At the r2SCAN level, Ba2MgPt4Sn3 in No. 115 shows an unscreened Drude plasma energy of 4.08 eV, a smallest principal value of unscreened ħω_p of 3.40 eV, an energy of the lowest plasmon mode of 11.63 eV, a −ε1/ε2 at 633 nm of 0.36, an absorptance averaged over the solar spectrum in the opaque limit of 41 % and a luminous transmittance T_lum for a 10 nm thin film of 37 %. At the r2SCAN level, Ni8RhTe8 in Fm-3m shows an unscreened Drude plasma energy of 2.96 eV, an energy of the lowest plasmon mode of 16.56 eV, a −ε1/ε2 at 633 nm of 0.24, an absorptance averaged over the solar spectrum in the opaque limit of 43 %, a luminous transmittance T_lum for a 10 nm thin film of 31 % and a mean imaginary dielectric constant ε₂ due to interband transitions at wavelengths of 800 to 2500 nm of 28. According to r2SCAN, LaPdAuSn in P63mc has an unscreened Drude plasma energy of 4.43 eV, a smallest principal value of unscreened ħω_p of 3.22 eV, an energy of the lowest plasmon mode of 11.82 eV, an absorptance averaged over the solar spectrum in the opaque limit of 44 %, a luminous transmittance T_lum for a 10 nm thin film of 40 % and a spectral width of the hyperbolic regime of 0.00 eV. At the r2SCAN level, TaNbAu in No. 11 shows an unscreened Drude plasma energy of 3.87 eV, a smallest principal value of unscreened ħω_p of 3.00 eV, an energy of the lowest plasmon mode of 15.76 eV, a −ε1/ε2 at 633 nm of 0.18, an absorptance averaged over the solar spectrum in the opaque limit of 37 % and a luminous transmittance T_lum for a 10 nm thin film of 20 %. According to r2SCAN, Mg2RhIr in No. 8 has an unscreened Drude plasma energy of 4.25 eV, a smallest principal value of unscreened ħω_p of 3.28 eV, an energy of the lowest plasmon mode of 12.99 eV, an absorptance averaged over the solar spectrum in the opaque limit of 42 %, a luminous transmittance T_lum for a 10 nm thin film of 16 % and a spectral width of the hyperbolic regime of 0.00 eV. According to r2SCAN, YZr2In in No. 63 has an unscreened Drude plasma energy of 2.79 eV, a smallest principal value of unscreened ħω_p of 1.54 eV, an energy of the lowest plasmon mode of 13.11 eV, a −ε1/ε2 at 633 nm of 0.20, an absorptance averaged over the solar spectrum in the opaque limit of 43 % and a luminous transmittance T_lum for a 10 nm thin film of 31 %. According to r2SCAN, Hf2Cu3Ga4 in No. 64 has an unscreened Drude plasma energy of 3.90 eV, a smallest principal value of unscreened ħω_p of 3.15 eV, an energy of the lowest plasmon mode of 14.95 eV, a −ε1/ε2 at 633 nm of 0.15, an absorptance averaged over the solar spectrum in the opaque limit of 41 % and a luminous transmittance T_lum for a 10 nm thin film of 26 %. According to r2SCAN, YFeCoSi2 in No. 119 has an unscreened Drude plasma energy of 4.12 eV, a smallest principal value of unscreened ħω_p of 3.70 eV, an energy of the lowest plasmon mode of 18.07 eV, a −ε1/ε2 at 633 nm of 0.07, an absorptance averaged over the solar spectrum in the opaque limit of 50 % and a luminous transmittance T_lum for a 10 nm thin film of 40 %. According to r2SCAN+rVV10, TaMoSe2S2 in No. 187 has an unscreened Drude plasma energy of 1.90 eV, a smallest principal value of unscreened ħω_p of 0.93 eV, an energy of the lowest plasmon mode of 21.84 eV, an onset of interband transitions of 0.57 eV, an absorptance averaged over the solar spectrum in the opaque limit of 67 % and a luminous transmittance T_lum for a 10 nm thin film of 44 %. At the r2SCAN level, La2Ta2O5Se2 in I4/mmm shows an unscreened Drude plasma energy of 2.68 eV, a smallest principal value of unscreened ħω_p of 0.76 eV, an energy of the lowest plasmon mode of 1.44 eV, a width of the transparent region above the plasmon frequency of 0.00 eV, an absorptance averaged over the solar spectrum in the opaque limit of 69 % and a luminous transmittance T_lum for a 10 nm thin film of 85 %. At the r2SCAN level, TaIr in Pmma shows an unscreened Drude plasma energy of 5.42 eV, a smallest principal value of unscreened ħω_p of 4.47 eV, an energy of the lowest plasmon mode of 14.92 eV, an absorptance averaged over the solar spectrum in the opaque limit of 39 %, a luminous transmittance T_lum for a 10 nm thin film of 21 % and a spectral width of the hyperbolic regime of 0.00 eV. At the r2SCAN level, Ti6Al2N in I4/mmm shows an unscreened Drude plasma energy of 1.95 eV, a smallest principal value of unscreened ħω_p of 1.76 eV, an energy of the lowest plasmon mode of 16.30 eV, an absorptance averaged over the solar spectrum in the opaque limit of 46 %, a luminous transmittance T_lum for a 10 nm thin film of 23 % and a spectral width of the hyperbolic regime of 0.00 eV. At the r2SCAN level, Ta4VRu5 in P4/mmm shows an unscreened Drude plasma energy of 4.83 eV, a smallest principal value of unscreened ħω_p of 3.71 eV, an energy of the lowest plasmon mode of 10.48 eV, an absorptance averaged over the solar spectrum in the opaque limit of 39 %, a luminous transmittance T_lum for a 10 nm thin film of 15 % and a spectral width of the hyperbolic regime of 0.00 eV. According to r2SCAN+rVV10, C8H7Cl4N2O2 in No. 11 has an unscreened Drude plasma energy of 1.12 eV, a smallest principal value of unscreened ħω_p of 0.06 eV, an energy of the lowest plasmon mode of 1.09 eV, an onset of interband transitions of 3.84 eV, a width of the transparent region above the plasmon frequency of 2.75 eV and an absorptance averaged over the solar spectrum in the opaque limit of 85 %. According to r2SCAN, SrCa2Pd in No. 62 has an unscreened Drude plasma energy of 2.33 eV, a smallest principal value of unscreened ħω_p of 1.97 eV, an energy of the lowest plasmon mode of 5.34 eV, a −ε1/ε2 at 633 nm of 1.2, an absorptance averaged over the solar spectrum in the opaque limit of 35 % and a luminous transmittance T_lum for a 10 nm thin film of 55 %. At the r2SCAN level, SrCa2Ag9 in No. 166 shows an unscreened Drude plasma energy of 4.52 eV, a smallest principal value of unscreened ħω_p of 4.37 eV, an energy of the lowest plasmon mode of 8.39 eV, a −ε1/ε2 at 633 nm of 2.8, an absorptance averaged over the solar spectrum in the opaque limit of 18 % and a luminous transmittance T_lum for a 10 nm thin film of 53 %. At the r2SCAN+rVV10 level, NbNi2Te3 in No. 11 shows an unscreened Drude plasma energy of 1.87 eV, a smallest principal value of unscreened ħω_p of 0.87 eV, an energy of the lowest plasmon mode of 17.97 eV, an absorptance averaged over the solar spectrum in the opaque limit of 57 %, a luminous transmittance T_lum for a 10 nm thin film of 28 % and a spectral width of the hyperbolic regime of 0.00 eV. At the r2SCAN level, Zr6AgTe2 in No. 189 shows an unscreened Drude plasma energy of 2.06 eV, a smallest principal value of unscreened ħω_p of 1.06 eV, an energy of the lowest plasmon mode of 16.89 eV, an absorptance averaged over the solar spectrum in the opaque limit of 43 %, a luminous transmittance T_lum for a 10 nm thin film of 23 % and a spectral width of the hyperbolic regime of 0.00 eV. At the r2SCAN level, Sc11Pd4Al9 in No. 65 shows an unscreened Drude plasma energy of 2.70 eV, a smallest principal value of unscreened ħω_p of 1.52 eV, an energy of the lowest plasmon mode of 13.54 eV, a −ε1/ε2 at 633 nm of 0.02, an absorptance averaged over the solar spectrum in the opaque limit of 42 % and a luminous transmittance T_lum for a 10 nm thin film of 21 %. According to r2SCAN, D019 MoRh3 in No. 194 has an unscreened Drude plasma energy of 4.90 eV, an energy of the lowest plasmon mode of 10.01 eV, an absorptance averaged over the solar spectrum in the opaque limit of 32 %, a luminous transmittance T_lum for a 10 nm thin film of 6 %, a spectral width of the hyperbolic regime of 0.00 eV and a mean imaginary dielectric constant ε₂ due to interband transitions at wavelengths of 800 to 2500 nm of 53. According to r2SCAN, ScRh2Sb in No. 123 has an unscreened Drude plasma energy of 5.34 eV, a smallest principal value of unscreened ħω_p of 3.87 eV, an energy of the lowest plasmon mode of 17.73 eV, an absorptance averaged over the solar spectrum in the opaque limit of 44 %, a luminous transmittance T_lum for a 10 nm thin film of 24 % and a spectral width of the hyperbolic regime of 0.00 eV. According to r2SCAN, Mg7Pd2Zn in No. 156 has an unscreened Drude plasma energy of 6.11 eV, a smallest principal value of unscreened ħω_p of 5.73 eV, an energy of the lowest plasmon mode of 10.32 eV, a −ε1/ε2 at 633 nm of 0.89, an absorptance averaged over the solar spectrum in the opaque limit of 20 % and a luminous transmittance T_lum for a 10 nm thin film of 28 %. According to r2SCAN+rVV10, La2SnN in No. 66 has an unscreened Drude plasma energy of 2.94 eV, a smallest principal value of unscreened ħω_p of 1.76 eV, an energy of the lowest plasmon mode of 12.33 eV, an absorptance averaged over the solar spectrum in the opaque limit of 53 %, a luminous transmittance T_lum for a 10 nm thin film of 45 % and a spectral width of the hyperbolic regime of 0.14 eV. At the r2SCAN level, Pd6Ag2Au in No. 69 shows an unscreened Drude plasma energy of 5.39 eV, a smallest principal value of unscreened ħω_p of 5.03 eV, an energy of the lowest plasmon mode of 22.51 eV, a −ε1/ε2 at 633 nm of 0.61, an absorptance averaged over the solar spectrum in the opaque limit of 32 % and a luminous transmittance T_lum for a 10 nm thin film of 27 %. According to r2SCAN, Sr2Pd2Ge3 in No. 63 has an unscreened Drude plasma energy of 2.64 eV, a smallest principal value of unscreened ħω_p of 1.75 eV, an energy of the lowest plasmon mode of 13.24 eV, an absorptance averaged over the solar spectrum in the opaque limit of 52 %, a luminous transmittance T_lum for a 10 nm thin film of 35 % and a spectral width of the hyperbolic regime of 0.00 eV. At the r2SCAN level, PdAsS in No. 29 shows an unscreened Drude plasma energy of 3.40 eV, a smallest principal value of unscreened ħω_p of 2.86 eV, an energy of the lowest plasmon mode of 20.03 eV, an absorptance averaged over the solar spectrum in the opaque limit of 50 %, a luminous transmittance T_lum for a 10 nm thin film of 30 % and a spectral width of the hyperbolic regime of 0.00 eV. At the r2SCAN level, LaNi2Ge in Pmma shows an unscreened Drude plasma energy of 3.73 eV, a smallest principal value of unscreened ħω_p of 3.12 eV, an energy of the lowest plasmon mode of 12.96 eV, a −ε1/ε2 at 633 nm of 0.10, an absorptance averaged over the solar spectrum in the opaque limit of 41 % and a luminous transmittance T_lum for a 10 nm thin film of 30 %. At the r2SCAN level, Ti2Rh5Sn in Pbam shows an unscreened Drude plasma energy of 2.79 eV, a smallest principal value of unscreened ħω_p of 1.95 eV, an energy of the lowest plasmon mode of 20.68 eV, an absorptance averaged over the solar spectrum in the opaque limit of 40 %, a luminous transmittance T_lum for a 10 nm thin film of 10 % and a spectral width of the hyperbolic regime of 0.00 eV. At the r2SCAN level, ZnInGa2 in No. 11 shows an unscreened Drude plasma energy of 8.57 eV, a smallest principal value of unscreened ħω_p of 8.27 eV, an energy of the lowest plasmon mode of 12.58 eV, a −ε1/ε2 at 633 nm of 1.5, an absorptance averaged over the solar spectrum in the opaque limit of 14 % and a luminous transmittance T_lum for a 10 nm thin film of 10 %. At the r2SCAN level, Sc4Au2O in I4/mmm shows an unscreened Drude plasma energy of 3.00 eV, a smallest principal value of unscreened ħω_p of 1.99 eV, an energy of the lowest plasmon mode of 8.22 eV, an absorptance averaged over the solar spectrum in the opaque limit of 49 %, a luminous transmittance T_lum for a 10 nm thin film of 28 % and a spectral width of the hyperbolic regime of 0.24 eV. According to r2SCAN, BaCu2Au3 in P6/mmm has an unscreened Drude plasma energy of 4.99 eV, a smallest principal value of unscreened ħω_p of 4.24 eV, a −ε1/ε2 at 633 nm of 0.95, an absorptance averaged over the solar spectrum in the opaque limit of 32 %, a luminous transmittance T_lum for a 10 nm thin film of 45 % and a spectral width of the hyperbolic regime of 0.00 eV. At the r2SCAN level, LaLuNi2Al4 in No. 38 shows an unscreened Drude plasma energy of 3.59 eV, a smallest principal value of unscreened ħω_p of 2.81 eV, an energy of the lowest plasmon mode of 14.38 eV, an absorptance averaged over the solar spectrum in the opaque limit of 43 %, a luminous transmittance T_lum for a 10 nm thin film of 22 % and a spectral width of the hyperbolic regime of 0.00 eV.